Calculated properties

1. Sn5(PO4)6 (R-3): r2SCAN field gradient Vzz (P) -1.21 ×10²¹ V/m², field gradient's asymmetry (P) 0.95
2. RbTl2MoBr6 (P2_1/c): r²SCAN+U+rVV10 field gradient Vzz (Mo) -0.56 ×10²¹ V/m², field gradient's asymmetry (Mo) 0.39, quadrupole coupling size (Mo) 0.298 MHz, highest NQR line (Mo) 0.087 MHz
3. RhPdAl (I4mm): r2SCAN field gradient Vzz (Rh) 2.45 ×10²¹ V/m², field gradient's asymmetry (Rh) 0.00, field gradient Vzz (Pd) -0.61 ×10²¹ V/m², field gradient's asymmetry (Pd) 0.00, quadrupole coupling size (Pd) 9.80 MHz, highest NQR line (Pd) 2.94 MHz
4. Ag7Ga2 (P-31m): r2SCAN field gradient Vzz (Ga) -2.16 ×10²¹ V/m², field gradient's asymmetry (Ga) 0.00, quadrupole coupling size (Ga) 8.93 MHz, highest NQR line (Ga) 4.47 MHz
5. Y5Ga2Sn (I4/mcm): r2SCAN field gradient Vzz (Ga) 5.55 ×10²¹ V/m², field gradient's asymmetry (Ga) 0.65, quadrupole coupling size (Ga) 22.9 MHz, highest NQR line (Ga) 12.3 MHz, field gradient Vzz (Sn) 1.98 ×10²¹ V/m², field gradient's asymmetry (Sn) 0.00
6. Ca4Mn2Al2O11 (Fmmm): r²SCAN+U field gradient Vzz (Mn) 1.09 ×10²¹ V/m², field gradient's asymmetry (Mn) 0.11, quadrupole coupling size (Mn) 8.68 MHz, highest NQR line (Mn) 2.60 MHz
7. Y2Ni4IrAs3 (P-4m2): r2SCAN field gradient Vzz (Y) -2.37 ×10²¹ V/m², field gradient's asymmetry (Y) 0.59
8. Ni3Cu2 (R-3m): r2SCAN field gradient Vzz (Cu) -0.17 ×10²¹ V/m², field gradient's asymmetry (Cu) 0.00, quadrupole coupling size (Cu) 0.886 MHz, highest NQR line (Cu) 0.443 MHz
9. Fe6Ge2Si (P-62m): r2SCAN field gradient Vzz (Ge) 9.70 ×10²¹ V/m², field gradient's asymmetry (Ge) 0.00, quadrupole coupling size (Ge) 46.0 MHz, highest NQR line (Ge) 7.66 MHz, field gradient Vzz (Si) -0.14 ×10²¹ V/m², field gradient's asymmetry (Si) 0.00
10. SrSbAs (P21/m): r²SCAN+rVV10 field gradient Vzz (Sr) 7.55 ×10²¹ V/m², field gradient's asymmetry (Sr) 0.04, quadrupole coupling size (Sr) 55.7 MHz, highest NQR line (Sr) 9.28 MHz, field gradient Vzz (Sb) -10.5 ×10²¹ V/m²
11. SrNb2O6 (Pbam): r2SCAN field gradient Vzz (Sr) 8.08 ×10²¹ V/m², field gradient's asymmetry (Sr) 0.02, quadrupole coupling size (Sr) 59.6 MHz, highest NQR line (Sr) 9.93 MHz, field gradient Vzz (Nb) -6.64 ×10²¹ V/m², field gradient's asymmetry (Nb) 0.28
12. LaMgZnGe2 (I-4m2): r2SCAN field gradient Vzz (Ge) 11.4 ×10²¹ V/m², field gradient's asymmetry (Ge) 0.89, quadrupole coupling size (Ge) 54.0 MHz, highest NQR line (Ge) 8.40 MHz
13. WMo3 (Cmmm): r2SCAN field gradient Vzz (W) 2.74 ×10²¹ V/m², field gradient's asymmetry (W) 0.96
14. Li4RhPdTl2 (P-4m2): r2SCAN field gradient Vzz (Tl) -9.79 ×10²¹ V/m², field gradient's asymmetry (Tl) 0.94
15. TiCo5 (Cmmm): r2SCAN field gradient Vzz (Ti) 0.47 ×10²¹ V/m², field gradient's asymmetry (Ti) 0.89, quadrupole coupling size (Ti) 2.81 MHz, highest NQR line (Ti) 0.552 MHz
16. Sr2AuZnSn2 (P-6m2): r2SCAN field gradient Vzz (Sr) -0.68 ×10²¹ V/m², field gradient's asymmetry (Sr) 0.00, quadrupole coupling size (Sr) 5.02 MHz, highest NQR line (Sr) 0.837 MHz, field gradient Vzz (Zn) 8.42 ×10²¹ V/m², field gradient's asymmetry (Zn) 0.00